First-principles data

Task: estimate the DFT-PBE result for La8Rh2Co3 in Pm-3m.
Answer: net moment 0.00 μB per formula unit

Q: What does DFT (r2SCAN) give for Ga1 Lu1 Mn1 in No. 189?
A: The total magnetic moment is 0.00 μB/formula unit.

Q: What does B3LYP give for Ca15Sn16RuO48 in R3?
A: The net moment is 4.0 μB/formula unit.

Q: What does DFT (r2SCAN) give for La3 Mn2 N5 in No. 71?
A: The net moment is 0.00 μB/formula unit.

Task: estimate the r²SCAN+rVV10 result for Co3 Ni1 Pd2 in No. 74 (remark: another spin order may be lower).
Answer: total magnetic moment 7.42 μB/formula unit

Task: estimate the DFT (r2SCAN) result for lutetium chromite in No. 62 (remark: not the ground state).
Answer: net moment 3.0 μB per formula unit

Q: What does hybrid DFT (HSE06) give for Mg3WO6 in R3?
A: The total spin moment is 0.00 μB/formula unit.

Q: What does DFT (r2SCAN) give for Co1 Fe2 Si1 in No. 129?
A: The magnetic moment is 5.70 μB/formula unit.

Q: What does DFT (r2SCAN) give for N4 Ra1 Sr1 in No. 5?
A: The net moment is 0.00 μB/formula unit.

Q: What does DFT-PBEsol give for chromium(II) selenide in No. 119?
A: The magnetic moment per formula unit is 0.00 μB.

Task: estimate the DFT (r2SCAN) result for Ga1 La2 O6 Ru1 in No. 123 (remark: another spin order may be lower).
Answer: total spin moment per formula unit 1.00 μB

Task: estimate the DFT (r2SCAN) result for NaTaWSi4O14 in Pc.
Answer: total spin moment per formula unit 0.00 μB

Q: What does DFT (r2SCAN) give for Am1 Li2 N2 in No. 164?
A: The net magnetic moment is 5.0 μB/formula unit.

Q: What does r²SCAN+U give for KCuF3 in P4/mbm?
A: The magnetic moment is 0.00 μB/formula unit.

Q: What does DFT (r2SCAN) give for Al9 Co2 in No. 14?
A: The net magnetic moment is 0.00 μB per formula unit.

Task: estimate the PW91+U result for Eu1 Hf1 K1 O6 W1 in No. 216 (remark: another spin order may be lower).
Answer: magnetic moment 6.96 μB per formula unit

Q: What does r²SCAN+rVV10 give for indium bismuthide in No. 129?
A: The total magnetic moment is 0.00 μB/formula unit.

Q: What does DFT (r2SCAN) give for Ca1 Mn1 P2 in No. 38?
A: The net magnetic moment per formula unit is 0.00 μB.

Q: What does r²SCAN+rVV10 give for In2 P2 Te1 Zn1 in No. 31?
A: The net magnetic moment is 0.00 μB/formula unit.

Task: estimate the SCAN result for Al1 Mn2 O4 in No. 74.
Answer: net moment per formula unit 0.01 μB

Task: estimate the DFT-PBE result for Co1 Hf2 Pt3 Si4 in No. 115 (remark: another spin order may be lower).
Answer: net magnetic moment per formula unit 0.60 μB

Q: What does hybrid DFT (HSE06) give for Ca1 Nb2 O8 Th1 in No. 5?
A: The net moment per formula unit is 0.00 μB.

Q: What does DFT-PBE give for SbOF in P-421m?
A: The magnetic moment is 0.00 μB/formula unit.

Q: What does DFT (r2SCAN) give for Al1 Sc2 Ti1 in No. 156 (remark: the magnetic order is undecided)?
A: The magnetic moment is 0.61 μB per formula unit.